First-principles data

HSE06 + spin-orbit coupling run on InxGa1−xSb (x = 0.5625)/InxAl1−xSb (x = 0.875) interface, strained to InAs0.3125Sb0.6875 (001) finished: electron barrier from the first layer into the second = 0.208 eV, hole barrier from the first layer into the second = 0.027 eV, calculated first layer's gap = 0.098 eV, calculated second layer's gap = 0.333 eV
HSE06 + spin-orbit coupling run on AlAs/GaAs1−xSbx (x = 0.3125) interface, strained to GaAs (001) finished: electron barrier from the first layer into the second = 0.004 eV, hole barrier from the first layer into the second = -1.067 eV, calculated first layer's gap = 1.971 eV, calculated second layer's gap = 0.909 eV
HSE06 + spin-orbit coupling run on Cd0.0625Mg0.9375S/AlP0.75Sb0.25 on Ge(110) (remark: this method failed a lab check: barrier for electrons) finished: electron barrier from the first layer into the second = -0.305 eV
HSE06 + spin-orbit coupling run on In0.5Al0.5As0.8125Sb0.1875/In0.0625Al0.875Ga0.0625As interface, strained to InP (110) finished: electron barrier from the first layer into the second = 0.218 eV, hole barrier from the first layer into the second = 0.357 eV, calculated first layer's gap = 1.194 eV, calculated second layer's gap = 1.769 eV
a dielectric-dependent hybrid + spin-orbit coupling run on SrSnxTi1−xO3 (x = 0.5)/SrTiO3 interface, strained to SrTiO3 (001) (remark: this method failed a lab check: barrier for electrons) finished: electron barrier from the first layer into the second = -1.25 eV
HSE06 + spin-orbit coupling run on MgS0.75Se0.0625Te0.1875/Zn0.125Mg0.875S0.9375Te0.0625 on InP(001) finished: electron barrier from the first layer into the second = -0.069 eV, hole barrier from the first layer into the second = 0.182 eV, calculated first layer's gap = 3.287 eV, calculated second layer's gap = 3.400 eV
HSE06 + spin-orbit coupling run on In0.0625Al0.4375Ga0.5N/AlxGa1−xN (x = 0.5625) interface, strained to GaN (0001) finished: electron barrier from the first layer into the second = 0.354 eV, calculated first layer's gap = 3.827 eV, calculated second layer's gap = 4.217 eV
HSE06 + spin-orbit coupling run on ZnTe/HgxCd1−xSe (x = 0.625) interface, strained to ZnTe (001) finished: electron barrier from the first layer into the second = -2.028 eV, hole barrier from the first layer into the second = 0.324 eV, calculated first layer's gap = 1.989 eV, calculated second layer's gap = 0.285 eV
HSE06 + spin-orbit coupling run on InxGa1−xAs (x = 0.875)/In0.4375Al0.5625As0.875Sb0.125 interface, strained to GaSb (001) finished: electron barrier from the first layer into the second = 0.675 eV, hole barrier from the first layer into the second = 0.0448 eV, calculated first layer's gap = 0.218 eV, calculated second layer's gap = 0.938 eV
HSE06 + spin-orbit coupling run on InAs1−xPx (x = 0.25)/InxAl1−xAs (x = 0.75) interface, strained to InAs0.5625P0.4375 (001) finished: electron barrier from the first layer into the second = 0.215 eV, hole barrier from the first layer into the second = 0.059 eV, calculated first layer's gap = 0.551 eV, calculated second layer's gap = 0.824 eV
HSE06 + spin-orbit coupling run on AlAs0.125P0.75Sb0.125/Si0.125Ge0.75Sn0.125 interface, strained to GaAs (110) (remark: this method failed a lab check: barrier for electrons) finished: electron barrier from the first layer into the second = 0.131 eV
a dielectric-dependent hybrid + spin-orbit coupling run on KNbO3/YScO3 interface, strained to PrScO3 (001) (remark: this method failed a lab check: barrier for electrons) finished: electron barrier from the first layer into the second = 3.288 eV